Calculated properties

Crystal, Space group, System, Functional, Remark, Result
KZn(CO3)F, P-6c2, electrons, HSE06 + spin-orbit coupling, -, Seebeck coefficient at 900 K (doping 1e+18 per cm³) -568 μV/K; Seebeck coefficient at 900 K (doping 1e+19 per cm³) -370 μV/K; Seebeck coefficient at 900 K (doping 1e+20 per cm³) -183 μV/K
cubic ZrWFe4, "F-43m, No. 216", -, r²SCAN, -, field gradient Vzz (Zr) 0.00 ×10²¹ V/m²; field gradient Vzz (W) 0.00 ×10²¹ V/m²; field gradient Vzz (Fe) -4.62 ×10²¹ V/m²; field gradient's asymmetry (Fe) 0.00
tetragonal Ti2MoGe, "P4/mmm, No. 123", -, r²SCAN, -, field gradient Vzz (Ti) -6.00 ×10²¹ V/m²; field gradient's asymmetry (Ti) 0.19; quadrupole coupling size (Ti) 35.9 MHz; highest NQR line (Ti) 7.66 MHz; field gradient Vzz (Mo) -7.22 ×10²¹ V/m²; field gradient's asymmetry (Mo) 0.00
trigonal InBi4Se7, "P-3m1, No. 164", -1% biaxial strain in the (0001) plane, r2SCAN+D3(BJ), -, strain normal to the (0001) plane 1.192 %
tetragonal PbCu2O4, "I41/a, No. 88", -, r2SCAN+U, -, largest atomic moment 0.63 μB; magnetisation 0.00 T; lead of parallel spins over the best other order -5 meV per magnetic atom
monoclinic CaGeTe2, "Pm, No. 6", -, r2SCAN+rVV10 and r2SCAN, -, elastic constant (C11) 60.5 GPa; elastic constant (C12) 33.2 GPa; elastic constant (C13) 7.2 GPa; elastic constant (C22) 78.3 GPa; elastic constant (C23) 7.9 GPa; elastic constant (C33) 84.3 GPa
orthorhombic K2VAs2, "Ibam, No. 72", at 300 K, r2SCAN+rVV10, -, lattice thermal conductivity 2.2 W/(m K); isotopically pure lattice thermal conductivity 2.2 W/(m K); lattice thermal conductivity in 100 nm grains 1.7 W/(m K); lattice thermal diffusivity 1.6 mm²/s; isochoric heat capacity 1.34 MJ/(m³ K); heat capacity weighted anharmonic linewidth percent of frequency 2.1
monoclinic LaV(PO4)2, "C2/m, No. 12", -, r2SCAN+U, -, field gradient Vzz (La) -20.2 ×10²¹ V/m²; field gradient's asymmetry (La) 0.03; quadrupole coupling size (La) 100 MHz; highest NQR line (La) 21.5 MHz; field gradient Vzz (V) -8.46 ×10²¹ V/m²; field gradient's asymmetry (V) 0.49
monoclinic TiVS3Se, "Cm, No. 8", -, HSE06, -, density of states within about 0.2 eV of the Fermi level 0.219 states/eV per atom; spin polarisation near the Fermi level 68.41 %; largest spin moment on one atom 1.395 μB
triclinic C12H18BrN4O3Re, "P-1, No. 2", -, r2SCAN+rVV10, -, electron effective mass 9.20 m_e
tetragonal K2Na(NH2)3, "P42/m, No. 84", "(100) surface, terminated by Na over 2 H (out of NaNH2), 2 H, 3 N, 2 H and 4 K, from the bulk band edges", r²SCAN, -, surface ionization energy 4.2 eV
hexagonal lanthanum oxide, "P-3m1, No. 164", N–Y defect pair (N_O–Y_La), PBE0, the host may rearrange around N_O–Y_La(+2), transition level above valence band (+2/0) 2.47 eV
tetragonal Al2SiTe, "I-42d, No. 122", -, r2SCAN and r2SCAN+rVV10, signs depend on the cell's orientation, electrons' part of the Pockels coefficient (r63) 2.55 pm/V; electrons' part of the Pockels coefficient (r41) 2.58 pm/V
Co3Zn, P4/mmm, "(110) surface, 8.9 Å film", HSE06, "doubtful: the cells may be in different spin or electronic states, so their differences needn't come from the stated change", density of states within about 0.2 eV of the Fermi level 0.293 states/eV per atom; spin polarisation near the Fermi level -8.32 %; largest spin moment on one atom 2.235 μB
amorphous Zn64In18Sn18 oxide, -, -, r2SCAN+rVV10, a learned potential made the glass; this method failed its lab check; its conductivities tend to be low, Allen-Feldman thermal conductivity (100 K) 0.464 W/(m K); Allen-Feldman thermal conductivity (150 K) 0.599 W/(m K); Allen-Feldman thermal conductivity (200 K) 0.690 W/(m K); Allen-Feldman thermal conductivity (250 K) 0.752 W/(m K); Allen-Feldman thermal conductivity (400 K) 0.844 W/(m K); Allen-Feldman thermal conductivity (500 K) 0.871 W/(m K)
Ba2ZrSnO6, I4/mmm, "F substituting for O, 1 in 18", PBEsol, doubtful, net spin moment of the cell 0.111 μB; largest spin moment on one atom 0.022 μB